Computed values

Calculations on ThY<sub>7</sub>B<sub>16</sub> [No. 191] with DFT-LDA yield a magnetic moment of 0.00 μB per formula unit. With r2SCAN meta-GGA, we obtain for Mn<sub>4</sub>V<sub>3</sub>Si [No. 166] (remark: doubtful) a magnetic moment of 1.05 μB per formula unit. With r²SCAN+U, we obtain for paramelaconite (Cu<sub>4</sub>O<sub>3</sub>) a magnetic moment of 0.00 μB per formula unit. Calculations on PdRh<sub>2</sub>Co [No. 160] with r2SCAN meta-GGA yield a magnetic moment of 0.00 μB per formula unit.